DFT results

compound & space group & theory & result \\
\hline
ZrSiTe4 & Cmc21 & r2SCAN+rVV10 & shear modulus 21.0 GPa; Young's modulus 51.0 GPa; Poisson ratio 0.21; density 5.95 g/cm³; hydrostatic bulk modulus 26.5 GPa; universal anisotropy index 1.1 \\
Au3 La3 Si2 & Cmcm & DFT (r2SCAN) & reflectance (450 nm) 46 %; reflectance (550 nm) 51 %; reflectance (633 nm) 51 %; reflectance (650 nm) 52 % \\
Au6 Mg1 Ta1 & P4/mmm & hybrid DFT (HSE06) & lowest optical phonon at the zone centre (negative if imaginary) 44.95 cm⁻¹ \\
SrGa4O7 & C2/c & DFT (r2SCAN) & electrons per atom (filled shells, Ga 4s) 0.5; band centre from the valence band top (filled shells, Ga 4s) -5.56 eV; electrons per atom (filled shells, Ga 4p) 0.8; band centre from the valence band top (filled shells, Ga 4p) -3.17 eV; electrons per atom (filled shells, O 2p) 5.0; band centre from the valence band top (filled shells, O 2p) -2.11 eV \\